{"formula": "magnesium metavanadate (MgV2O6)", "sg": "C2/c", "case": "(11-1)-oriented surface, top layer O, then V, from the bulk band edges", "xc": "DFT-r2SCAN", "surface EA [eV]": 5.65}
{"formula": "Cd2MgTe4Zn", "sg": "I-4", "case": "(102)-oriented surface, top layer Te, then MgCd2ZnTe3, from the bulk band edges", "xc": "r2SCAN+rVV10", "surface EA [eV]": 3.91}
{"formula": "As2O6Sr", "sg": "P63/mcm", "case": "(10-11)-oriented surface, top layer O, then O and As, from the bulk band edges", "xc": "DFT-r2SCAN", "surface EA [eV]": 3.79}
{"formula": "BaCu2F8", "sg": "C2", "case": "(001) surface, ending in F over F, from the bulk band edges", "xc": "DFT-r2SCAN", "surface EA [eV]": 7.98}
{"formula": "orthorhombic indium(III) molybdate", "case": "(100)-oriented surface, top layer O, then O and MoO, from the bulk band edges", "xc": "DFT-r2SCAN", "surface EA [eV]": 4.30}
{"formula": "Rb2S4ScY", "sg": "P-3m1", "case": "(11-20)-oriented surface, 5.9 Å slab", "xc": "BEEF-vdW", "surface EA [eV]": 2.76}
{"formula": "olivine-type Mg2Se4Si", "case": "(011)-oriented surface, top layer a half-occupied layer of MgSe2, then Mg, from the bulk band edges", "xc": "DFT-HSE06", "surface EA [eV]": 3.53}
{"formula": "rock-salt strontium monosulfide", "case": "(210)-oriented surface, top layer a half-occupied layer of SrS, then SrS, from the bulk band edges", "xc": "DFT-HSE06", "surface EA [eV]": 1.78}
{"formula": "Na6(PO4)2·H2O", "sg": "C2/c", "case": "(001)-oriented surface, top layer O, then Na, from the bulk band edges", "xc": "DFT-r2SCAN", "surface EA [eV]": 0.31}
{"formula": "SbAs3Te6", "sg": "P21/m", "case": "(10-3) surface, ending in half a plane of Te over Te, Te and As, from the bulk band edges", "xc": "DFT-HSE06", "surface EA [eV]": 4.17}
{"formula": "DyNiBi", "sg": "F-43m", "case": "(111) surface, ending in Bi over Ni, from the bulk band edges", "xc": "DFT-HSE06", "remark": "4f levels left out", "surface EA [eV]": 4.44}
{"formula": "Bi2O21S6", "sg": "P-1", "case": "(001)-oriented surface, top layer O, then O and S, from the bulk band edges", "xc": "DFT-r2SCAN", "surface EA [eV]": 4.56}
{"formula": "BMn2O4", "sg": "P21/c", "case": "(11-1)-oriented surface, top layer O, then OB, from the bulk band edges", "xc": "DFT-HSE06", "surface EA [eV]": 3.22}
{"formula": "GdKNaNbO5", "sg": "P4/nmm", "case": "(101)-oriented surface, top layer a half-occupied layer of Na, then 2 O, from the bulk band edges", "xc": "DFT-HSE06", "surface EA [eV]": 0.23}
{"formula": "strontium dihydroxide (Sr(OH)2)", "sg": "Pnma", "case": "(101)-oriented surface, top layer a half-occupied layer of O, then 2 H, from the bulk band edges", "xc": "DFT-r2SCAN", "surface EA [eV]": 0.95}
{"formula": "Pt2ScSn2V", "sg": "Pmn21", "case": "(011)-oriented surface, top layer ScPt0.5 (out of ScPtSn), then Sn, from the bulk band edges", "xc": "DFT-HSE06", "surface EA [eV]": 2.95}